* MgCd2ZnSe4 (I-4), Al on Mg's site, in the growth that favours it most: r2SCAN+rVV10 with HSE06 band edges defect formation energy at the valence band maximum (q = +1) -1.66 eV, defect formation energy at the valence band maximum (q = 0) 0.55 eV
* CuNbO₃ (P2₁/c), native Cu interstitial (Cuᵢ), in the growth limit that most favours this defect: r2SCAN with HSE06 band edges defect formation energy at the valence band maximum (q = +1) 1.17 eV, defect formation energy at the valence band maximum (q = 0) 2.98 eV